When ZrOHI [R-3m] is calculated with TASK, the hole effective mass (harmonic mean over directions) is 0.538 mₑ.
When GdTeCl [P4/nmm] is calculated with r²SCAN, the hole effective mass (harmonic mean over directions) is 0.323 mₑ, the Hill-averaged shear modulus GH is 32.81 GPa, the aggregate Young's modulus Y (VRH) is 84.30 GPa, the second-order elastic constant C11 is 96.95 GPa, the second-order elastic constant C12 is 54.49 GPa and the second-order elastic constant C13 is 40.27 GPa.
We ran MGGAC on Zn6S3SeTe2 [P3m1] and found that its hole effective mass (harmonic mean over directions) is 0.391 mₑ.
We ran PBEsol on PbScAuSe3 [P21/m] (remark: doubtful: the gap is so narrow that the bands may be inverted) and found that its hole effective mass (harmonic mean over directions) is 0.342 mₑ.
We ran HSE06 on Cu2ZnIn2Se4S [Cm] and found that its hole effective mass (harmonic mean over directions) is 0.313 mₑ and its ΔH_mix relative to Cu2ZnIn2S5 (Cm) and Cu2ZnIn2Se5 (Cm) is 0.994 meV per atom.
When C12H12Cl4N2Pt [P-1] is calculated with vdW-DF3-opt2 (remark: doubtful), the hole effective mass (harmonic mean over directions) is 3.758 mₑ.
We ran mBEEF on Ba3Zr2PbO9 [P-3m1] (remark: doubtful) and found that its hole effective mass (harmonic mean over directions) is 1.334 mₑ.
When K2AuH5 [I4mm] is calculated with r²SCAN (remark: doubtful), the hole effective mass (harmonic mean over directions) is 1.749 mₑ.
When MgPSe2Br [C2/m] is calculated with mTASK, the hole effective mass (harmonic mean over directions) is 1.023 mₑ.
We ran AM05 on ordered Cd0.75Hg0.25S [Amm2] (+1.5% biaxial strain in the (010) plane) and found that its hole effective mass (harmonic mean over directions) is 0.333 mₑ, its ΔE vs. the undeformed cell is 2.909 meV per atom and its ⟨σ∥⟩ (tension positive) is 1.172 GPa.
When WCl6 [R-3] (+4.5% shear strain between [1-100] and [11-20]) is calculated with rev-vdW-DF2 (remark: doubtful), the hole effective mass (harmonic mean over directions) is 3.019 mₑ.
When RbNaTeI6 [P312] is calculated with PBEsol+D4 (remark: doubtful), the hole effective mass (harmonic mean over directions) is 3.342 mₑ.
When ordered Sn0.25Si0.75 [I-42d] is calculated with PBEsol, the hole effective mass (harmonic mean over directions) is 0.175 mₑ.
When CsRbK2O4 [C2] is calculated with SCAN (remark: doubtful), the hole effective mass (harmonic mean over directions) is 6.404 mₑ.
We ran LDA on LiBSe2 [I-42d] (-1% uniaxial strain along [001]) and found that its hole effective mass (harmonic mean over directions) is 0.355 mₑ, its median optical transition energy is 5.804 eV, its ΔE vs. the undeformed cell is 0.180 meV per atom and its uniaxial normal stress (compression negative) is -0.309 GPa.
When InAlBAs3 [Cm] is calculated with LDA, the hole effective mass (harmonic mean over directions) is 0.108 mₑ.